First-principles data

At the r²SCAN level, MoV$_{5}$Ge$_{2}$ (P-4m2, tetragonal) shows a resistivity times mean free path along worst axis of 16.1 ×10⁻¹⁶ Ω m². At the r²SCAN level, ZnGa2GeP4 (I-4) shows a density of 4.15 g/cm³, an energy above competing phases of 8 meV/atom and a cohesive energy of 3.47 eV/atom. According to r2SCAN+rVV10, MoKRbSe$_{4}$ (P2$_{1}$/m, monoclinic) has a field gradient Vzz (Rb) of 0.94 ×10²¹ V/m², a field gradient's asymmetry (Rb) of 0.97, a quadrupole coupling size (Rb) of 3.04 MHz, a highest NQR line (Rb) of 1.75 MHz, a field gradient Vzz (K) of 1.16 ×10²¹ V/m² and a field gradient's asymmetry (K) of 0.71. According to HSE, CrAgF$_{4}$ (P2$_{1}$/c, monoclinic) has a sizes of the largest moments within atomic spheres (Cr) of 2.41 μB. According to r²SCAN, Al$_{3}$AuNi$_{2}$Zr$_{3}$ (P-62m, hexagonal) has a reflectance (450 nm) of 54 %, a reflectance (550 nm) of 57 %, a reflectance (633 nm) of 54 % and a reflectance (650 nm) of 55 %. At the r²SCAN level, Ta4MnCo (I422) shows a unscreened plasma energy of free electrons of 3.23 eV, a least unscreened plasma energy over polarisations of 3.03 eV, a lowest plasmon of 20.66 eV, a plasmonic quality −ε1/ε2 at 633 nm of 0.11, a sunlight absorbed by an opaque piece of 38 % and a daylight through a 10 nm film of 18 %. According to r2SCAN shifted to the HSE06 gap, magnesium hydroxide fluoride (P2$_{1}$2$_{1}$2$_{1}$, orthorhombic) has a refractive index at 589 nm (along a) of 1.49, a refractive index at 589 nm (along b) of 1.49 and a refractive index at 589 nm (along c) of 1.48. According to r²SCAN, RuLaPO (P4/nmm, tetragonal) has a permittivity at 633 nm (ε1) of 7.7 and a permittivity at 633 nm (ε2) of 19.